Calculated properties

r2SCAN+rVV10 run on Sr4GeP4 in P4_2/nmc, #137 finished: closest Ge–P contact distance = 2.36 angstrom, closest Sr–P contact distance = 3.09 angstrom
r2SCAN run on CuAuAl2Se4 in I-42m, #121 finished: closest Cu–Se contact distance = 2.41 angstrom, closest Al–Se contact distance = 2.42 angstrom, closest Au–Se contact distance = 2.59 angstrom
r2SCAN run on MgIr2Ge in Fm-3m finished: closest Ir–Ge contact distance = 2.64 angstrom, closest Mg–Ir contact distance = 2.64 angstrom
r2SCAN+rVV10 run on AuNpI6 in C2/m finished: closest Au–I contact distance = 2.80 angstrom, closest Np–I contact distance = 2.92 angstrom
r2SCAN run on La3Ni7Ru2 in R-3m, #166 finished: dNN(Ni–Ni) = 2.51 angstrom, closest Ni–Ru contact distance = 2.52 angstrom, closest La–Ni contact distance = 2.89 angstrom, closest La–Ru contact distance = 2.91 angstrom
r2SCAN run on La3ThN4 in Cmmm finished: closest Th–N contact distance = 2.53 angstrom, closest La–N contact distance = 2.63 angstrom
r2SCAN run on Ni5Ir2Ga in Fmmm, #69 finished: closest Ni–Ir contact distance = 2.50 angstrom, dNN(Ni–Ni) = 2.53 angstrom, closest Ni–Ga contact distance = 2.56 angstrom
r2SCAN run on Yb3Ga5O12 in Ia-3d, #230 finished: closest Ga–O contact distance = 1.84 angstrom, closest Yb–O contact distance = 2.32 angstrom
r2SCAN run on Sr2Pt3 in Immm, #71 finished: dNN(Pt–Pt) = 2.68 angstrom, closest Sr–Pt contact distance = 3.11 angstrom
r2SCAN run on CaFeRuGe2 in I-4m2, #119 finished: closest Fe–Ge contact distance = 2.45 angstrom, closest Ru–Ge contact distance = 2.45 angstrom, closest Ca–Ge contact distance = 3.11 angstrom
r2SCAN+rVV10 run on ZrGeF6 in Cmme finished: closest Ge–F contact distance = 2.05 angstrom, closest Zr–F contact distance = 2.07 angstrom
r2SCAN+U run on Na2InPuI6 in R3, #146 finished: closest Pu–I contact distance = 3.12 angstrom, closest Na–I contact distance = 3.19 angstrom, closest In–I contact distance = 3.39 angstrom
r2SCAN run on Mg4CoSn in Immm, #71 finished: dNN(Co–Co) = 2.39 angstrom, closest Mg–Co contact distance = 2.54 angstrom, closest Mg–Sn contact distance = 2.92 angstrom
r2SCAN run on Ti6PdSn2 in P-62m, #189 finished: closest Ti–Pd contact distance = 2.56 angstrom, closest Ti–Sn contact distance = 2.85 angstrom
r2SCAN run on LiMnNpO6 in P4_2nm, #102 finished: closest Mn–O contact distance = 1.86 angstrom, closest Np–O contact distance = 2.00 angstrom, closest Li–O contact distance = 2.03 angstrom
r2SCAN run on SrB2TeO6 in R-3, #148 finished: closest B–O contact distance = 1.38 angstrom, closest Te–O contact distance = 2.18 angstrom, closest Sr–O contact distance = 2.53 angstrom